* MnCu<sub>2</sub>Tl<sub>2</sub>Br<sub>6</sub> [C2/m]: r2SCAN+U+rVV10 m<sub>e</sub>*[010] 0.37 mₑ, m<sub>e</sub>* (13° from a*) 0.58 mₑ, electron effective mass in a direction tilted 13 degrees from the c axis 0.76 mₑ